[DFT-r2SCAN] Mg6RhAu2 (space group No. 164): calculated band gap with spin-orbit coupling = 0.00 eV